Calculated properties

| compound | space group | method | lowest ω$_{opt}$(Γ) (< 0 if imaginary) [cm^-1] | basal-plane ρ$_{e}$-ph at room temperature [uOhm cm] | ρ$_{ph}$(300 K) along c [uOhm cm] | λ | average distance an electron travels between collisions at room temperature [nm] |
|---|---|---|---|---|---|---|---|
| tetragonal HfRh$_{2}$Cu intermetallic | P4/mmm, no. 123 | GGA-PBEsol | 126.7 | 19.75 | 30.62 | 0.326 | 6.588 |